DFT results

HfSeTe (space group P3m1)
functional: DFT (LDA)
unit-cell volume (3 atoms): 77.00 Å³

WAlO4 (space group I41/a)
functional: PET-MAD-S 1.6 (machine-learned potential)
volume of the unit cell (Z = 8): 486.8 Å³

BaIn2GaSn (space group #44)
functional: DFT-r2SCAN
volume of the unit cell (Z = 2): 292.3 Å³

SrAuBi (space group #194)
functional: PET-OMat-S (machine-learned potential)
conventional cell volume: 183.4 Å³
number of formula units Z: 2

AlRhO3 (space group #160)
functional: DFT-r2SCAN
cell volume V (hexagonal axes): 147.4 Å³
number of atoms in the cell: 15

Gd2TeS2 (space group Immm)
functional: r²SCAN+rVV10
unit cell volume: 308.7 Å³
number of formula units Z: 2

CoPS (space group P213)
functional: DFT-r2SCAN
volume of the conventional unit cell: 157.9 Å³
number of formula units Z: 4

ZrCu2Al5 (space group #139)
functional: DFT-r2SCAN
conventional cell volume: 240.3 Å³
number of atoms in the cell: 16

GaSbSTe2 (space group R3m)
functional: PET-OMat-S+D3(BJ) (machine-learned potential)
cell volume (hexagonal axes): 392.3 Å³
number of atoms in the cell: 15

KAu3Te4 (space group #223)
functional: DFT-r2SCAN
unit cell volume (Z = 2): 481.3 Å³
volume per atom: 30.08 Å³

PtSO4 (space group #63)
functional: r²SCAN+D3(BJ)
unit-cell volume (24 atoms): 273.7 Å³

TaAgCu2 (space group Fm-3m)
functional: PET-MAD-S 1.6 (machine-learned potential)
cell volume (16 atoms): 228.9 Å³
volume per atom: 14.30 Å³